Computed values

Calculations on monoclinic Ti$_{3}$TaSe$_{6}$Te$_{2}$ (P2/m) with r2SCAN+rVV10 yield a formation energy of -1.09 eV/atom.